PET-OMAD-S (machine-learned potential) gives Ta2O5 (ditantalum pentoxide) (#65) (under 1.5 GPa pressure) a G_VRH of 67.83 GPa, an E_VRH of 185.1 GPa, a polycrystalline Poisson's ratio ν (Hill average) of 0.364, a polycrystalline P-wave velocity of 6.445 km/s, a polycrystalline transverse sound velocity of 2.975 km/s and a θD from the mean sound velocity of 417.2 K. When Ta2O5 (phase not stated) is measured, the shear modulus is 58 GPa (effective C44 of textured sputtered film, surface acoustic waves), the Young's modulus is 119 GPa (film, e-beam deposited on Co-Cr substrate), the Poisson's ratio is 0.23 (deposited film), the longitudinal speed of sound is 4.8 km/s (textured polycrystalline sputtered film) and the transverse speed of sound is 2.6 km/s (textured sputtered film, surface acoustic waves).
MACE-MPA-0 (machine-learned potential) predicts that In4AlGaN4Sb2 (P1) has a G_VRH of 30.22 GPa, an E_VRH of 81.00 GPa, a polycrystalline Poisson's ratio ν (Hill average) of 0.340, a polycrystalline P-wave velocity of 4.419 km/s, a polycrystalline transverse sound velocity of 2.175 km/s and a θD from the mean sound velocity of 274.8 K.